Simulation summary

fingerite (V6Cu11O26)
functional: r²SCAN
unit cell volume: 489.3 Å³
number of formula units Z: 1

trigonal InMgBiCl6 [P-31c]
functional: r²SCAN+rVV10
unit cell volume (Z = 2): 533.5 Å³

Ta4Mo [R-3m]
functional: HSE
unit-cell volume (hexagonal axes, Z = 3): 262.4 Å³
volume per atom: 17.49 Å³

Co4NiGe10 [I4/mmm]
functional: SevenNet-l3i5 (machine-learned potential)
unit cell volume (30 atoms): 445.4 Å³

1T-platinum disulfide
functional: BLYP
remark: it relaxed far from the starting structure
unit-cell volume (Z = 1): 123.8 Å³

KLiSO4 [P63]
functional: r²SCAN
conventional cell volume: 197.0 Å³
number of atoms in the cell: 14
volume per atom: 14.07 Å³

monoclinic HgAu2SiS2Se2 [C2]
functional: r²SCAN
conventional cell volume: 413.7 Å³
number of atoms in the cell: 16

orthorhombic CoWO7Se [Cmc21]
functional: r²SCAN+U+rVV10
volume of the unit cell: 2038 Å³
number of atoms in the cell: 160

monoclinic ZnRuSr2O6 [C2/m]
functional: CHGNet 0.3.0 (machine-learned potential)
conventional cell volume (20 atoms): 253.6 Å³
volume per atom: 12.68 Å³

cubic Mo3Zr [Fm-3m]
functional: EAM (force field)
volume of the unit cell: 270.1 Å³
number of formula units Z: 4
volume per atom: 16.88 Å³

Ca2MgAu4Si3 [P-4m2]
functional: r²SCAN
unit cell volume (Z = 1): 195.3 Å³
volume per atom: 19.53 Å³

zincblende aluminum arsenide [F-43m]
functional: GGA-PBEsol
unit cell volume (8 atoms): 183.7 Å³